r2SCAN+rVV10 run on Pt2GeO6 in C2/m, calculated at 300 K finished: intragrain lattice thermal conductivity along a for a grain size of 100 nm = 15 W m⁻¹ K⁻¹, intragranular κ_lat along the b axis (grain size 100 nm) = 49 W m⁻¹ K⁻¹, phonon thermal conductivity in the c direction inside one 100 nm grain = 12 W m⁻¹ K⁻¹